Computed values

Q: What does WC give for trigonal FeLiS2 (#164) (remark: another spin order may be lower)?
A: The total magnetic moment per formula unit is 1.00 Bohr magnetons.

Q: What does DFT (r2SCAN) give for tetragonal SnBa2As4 (#122)?
A: The total magnetic moment per formula unit is 0.00 Bohr magnetons.

Q: What does WC give for trigonal Cr2Zr3HfN6 (#164) (remark: another spin order may be lower)?
A: The magnetic moment is 4.63 μB per formula unit.

Task: estimate the N12 result for tetragonal Bi2MnSr (#119).
Answer: total magnetic moment per formula unit 0.00 μB

Q: What does DFT (r2SCAN) give for TbFe2B2 (I4/mmm) (remark: doubtful: it relaxed to a cell whose proportions differ from the given one's by over 8%; other calculations of this phase find no net moment)?
A: The magnetic moment is 9.42 μB/formula unit.

Task: estimate the r2SCAN+U result for monoclinic PuAg3Br2F6 (#12).
Answer: magnetic moment per formula unit 3.0 μB

Task: estimate the PBEsol+SOC result for tetragonal Li7Co (#139) (remark: another spin order may be lower).
Answer: total magnetic moment 1.29 μB per formula unit

Q: What does hybrid DFT (HSE06) give for Co2Pt3Cu7 (Cmmm) (remark: another spin order may be lower)?
A: The total magnetic moment is 5.87 μB/formula unit.